NaBa4CuO4(CO3)2 (space group I-42m) by r2SCAN shifted to the HSE06 gap → photon energy at which the direct absorption coefficient reaches 1 μm⁻¹ 3.72 eV, calculated onset energy in excess of the band gap Eg 0.92 eV, photon energy at which the direct absorption coefficient reaches 10 μm⁻¹ 3.77 eV, direct-transition absorption coefficient α(589 nm) 0.00 per μm, ideal PCE at 0.5 μm absorber thickness (direct transitions only) 0.4 %